Computed values

1. Hf2CoGe [Amm2]: r²SCAN E_above_hull 46 meV/atom, cohesion energy 5.90 eV per atom, density of states at the Fermi energy 0.51 per eV per atom, Sommerfeld constant without mass enhancement 4.76 mJ/(mol K²), mass density 11.74 g/cm³, E_form (SOC) -0.569 eV per atom
2. AuPt₂Mg₃Y₃ [P-62m]: r²SCAN E_above_hull 10 meV/atom, cohesion energy 4.50 eV per atom, density of states at the Fermi energy 0.80 per eV per atom, Sommerfeld constant without mass enhancement 16.92 mJ/(mol K²), mass density 7.91 g/cm³, E_form (SOC) -0.916 eV per atom
3. TiNb2CN2 [P-3m1]: PBEsol+DMFT electronic specific heat coefficient C_el/T 6.630 mJ/(mol K²)
4. SnRhCoTi [F-43m]: r²SCAN E_above_hull 4 meV/atom, cohesion energy 5.10 eV per atom, density of states at the Fermi energy 0.18 per eV per atom, Sommerfeld constant without mass enhancement 1.68 mJ/(mol K²), mass density 9.08 g/cm³, E_form (SOC) -0.572 eV per atom
5. CdPd₂Zr [Fm-3m]: r²SCAN E_above_hull 3 meV/atom, cohesion energy 4.36 eV per atom, density of states at the Fermi energy 0.61 per eV per atom, Sommerfeld constant without mass enhancement 5.76 mJ/(mol K²), mass density 9.83 g/cm³
6. Hf3Zr5N8 [R-3m]: r²SCAN E_above_hull 41 meV/atom, cohesion energy 7.29 eV per atom, density of states at the Fermi energy 0.30 per eV per atom, Sommerfeld constant without mass enhancement 11.4 mJ/(mol K²), mass density 9.63 g/cm³, E_form (SOC) -1.922 eV per atom
7. PtMn₂Mo [P4/mmm]: PBEsol+DMFT electronic specific heat coefficient C_el/T 30.604 mJ/(mol K²)
8. Ru₅MgSc₄ [P4/mmm]: r²SCAN E_above_hull 82 meV/atom, cohesion energy 5.32 eV per atom, density of states at the Fermi energy 0.91 per eV per atom, Sommerfeld constant without mass enhancement 21.4 mJ/(mol K²), mass density 7.34 g/cm³
9. InCu₃AuNi [P3m1]: PBEsol+DMFT electronic specific heat coefficient C_el/T 8.244 mJ/(mol K²)
10. Zn₈AuMg₃ [R3m]: r²SCAN E_above_hull 33 meV/atom, cohesion energy 1.86 eV per atom, density of states at the Fermi energy 0.24 per eV per atom, Sommerfeld constant without mass enhancement 6.7 mJ/(mol K²), mass density 7.03 g/cm³, E_form (SOC) -0.163 eV per atom
11. NiHfC [P-62m]: r²SCAN E_above_hull 362 meV/atom, cohesion energy 6.57 eV per atom, density of states at the Fermi energy 0.12 per eV per atom, Sommerfeld constant without mass enhancement 0.87 mJ/(mol K²), mass density 12.41 g/cm³, E_form (SOC) -0.362 eV per atom
12. Mo5Si2 [C2/c]: PET-MAD, harmonic, on a structure that the potential relaxed and DFT didn't ω_upper/ω_lower of the lowest phonon gap (MLIP, 1 if none) 1.13, vibrational zero-point energy calculated with a machine learning force field 41.8 meV/atom, vibrational contribution to the entropy at T = 298 K (ML potential) 181.3 J/(mol K)
13. TiCrNi6 [P-6m2]: r²SCAN E_above_hull 34 meV/atom, cohesion energy 4.71 eV per atom, density of states at the Fermi energy 0.94 per eV per atom, Sommerfeld constant without mass enhancement 17.76 mJ/(mol K²), mass density 8.39 g/cm³
14. CoCuAu2In2 [C2/m]: PBEsol+DMFT electronic specific heat coefficient C_el/T 4.812 mJ/(mol K²)
15. InNb₃ [Cmmm]: PBEsol+DMFT electronic specific heat coefficient C_el/T 10.160 mJ/(mol K²)
16. ZnMgGeO₄ [P4₁22]: r²SCAN vib. entropy (50 K) 3.5 J/(mol K), vib. entropy (100 K) 19.6 J/(mol K), vib. entropy (200 K) 65.1 J/(mol K), vib. entropy (298 K) 109.2 J/(mol K), vib. entropy (600 K) 210.7 J/(mol K), vib. entropy (1000 K) 295.4 J/(mol K)
17. Ca2Rh3In [R-3m]: r²SCAN E_above_hull 9 meV/atom, cohesion energy 4.34 eV per atom, density of states at the Fermi energy 0.52 per eV per atom, Sommerfeld constant without mass enhancement 7.32 mJ/(mol K²), mass density 7.29 g/cm³
18. PtRu₄Y₅ [P4/mmm]: r²SCAN E_above_hull 19 meV/atom, cohesion energy 5.66 eV per atom, density of states at the Fermi energy 0.49 per eV per atom, Sommerfeld constant without mass enhancement 11.5 mJ/(mol K²), mass density 8.75 g/cm³, E_form (SOC) -0.506 eV per atom
19. In₄Ni [Pm-3m]: PBEsol+DMFT electronic specific heat coefficient C_el/T 7.680 mJ/(mol K²)
20. Rh₅VHf₆ [Pmmn]: r²SCAN E_above_hull 46 meV/atom, cohesion energy 6.59 eV per atom, density of states at the Fermi energy 0.47 per eV per atom, Sommerfeld constant without mass enhancement 13.3 mJ/(mol K²), mass density 12.92 g/cm³, E_form (SOC) -0.761 eV per atom
21. Ti2Co3Al2 [R3m], (11-20) surface, 4.1 Å film: PBEsol+DMFT electronic specific heat coefficient C_el/T 101.78 mJ/(mol K²)
22. SnSb₄Te₇ [P-3m1]: r2SCAN+rVV10 C_v(50 K) 184 J/(mol K), C_v(100 K) 260 J/(mol K), C_v(200 K) 289 J/(mol K), C_v(298 K) 294 J/(mol K), C_v(600 K) 298 J/(mol K), C_v(1000 K) 299 J/(mol K)
23. Al₁₆Fe₃Y₄ [P4/mmm]: r²SCAN E_above_hull 44 meV/atom, cohesion energy 4.21 eV per atom, density of states at the Fermi energy 0.32 per eV per atom, Sommerfeld constant without mass enhancement 17.2 mJ/(mol K²), mass density 3.87 g/cm³
24. Mg₃CdO₄ [Cmmm]: PBEsol lowest zone-center optical phonon frequency (negative if imaginary) 150.2 cm^-1, orientationally averaged electronic relative permittivity ε_r,∞ 3.862, average linear CTE at 300 K 11.96 10⁻⁶/K, thermodynamic Grüneisen parameter γ_th at 300 K 1.732, C_P(T = 300 K) 163.12 J/(mol K), standard entropy at 298.15 K 145.28 J/(mol K)
25. Ga₃Cu₄Sc₂ [Cmce]: r²SCAN E_above_hull 67 meV/atom, cohesion energy 3.93 eV per atom, density of states at the Fermi energy 0.51 per eV per atom, Sommerfeld constant without mass enhancement 10.80 mJ/(mol K²), mass density 6.73 g/cm³
26. Ti4NbTe8 [Cm], double counting: fixed, bands: pbesol, kelvin: 600: PBEsol+DMFT at 600 K with a fixed double counting magnetic-ion contribution to the states at the poorer edge of the DMFT gap (0 if there is no gap or a wide band sets it) 0.00 %, electronic heat capacity coefficient by DMFT 26.1 mJ/(mol K²)
27. ZrHfN [P3m1]: a learned potential, harmonic, on a structure that the potential relaxed and DFT didn't ω_upper/ω_lower of the lowest phonon gap (MLIP, 1 if none) 1.75, vibrational zero-point energy calculated with a machine learning force field 49.4 meV/atom, vibrational contribution to the entropy at T = 298 K (ML potential) 76.5 J/(mol K)
28. Ti3MoFe2 [P4/mmm]: PBEsol+DMFT electronic specific heat coefficient C_el/T 11.022 mJ/(mol K²)
29. GaNiO₃ [P6₃/mmc], -0.5% (11-20) biaxial strain: PBEsol+DMFT electronic specific heat coefficient C_el/T 37.515 mJ/(mol K²)
30. SnTa [P2₁3]: PET-OMAD-S (machine-learned potential) lowest zone-center optical phonon frequency (negative if imaginary) 65.83 cm^-1, average linear CTE at 300 K 9.268 10⁻⁶/K, thermodynamic Grüneisen parameter γ_th at 300 K 2.072, C_P(T = 300 K) 48.82 J/(mol K), standard entropy at 298.15 K 77.92 J/(mol K)
31. Zn₂PtTi [P2₁/m]: r²SCAN E_above_hull 22 meV/atom, cohesion energy 3.91 eV per atom, density of states at the Fermi energy 0.39 per eV per atom, Sommerfeld constant without mass enhancement 3.64 mJ/(mol K²), mass density 10.48 g/cm³, E_form (SOC) -0.581 eV per atom
32. Sb2O5 [C2/c]: r²SCAN C_v(50 K) 14.0 J/(mol K), C_v(100 K) 45.5 J/(mol K), C_v(200 K) 96.6 J/(mol K), C_v(298 K) 126.0 J/(mol K), C_v(600 K) 158.9 J/(mol K), C_v(1000 K) 168.7 J/(mol K) [measured: heat capacity 117.7 J/(mol K)]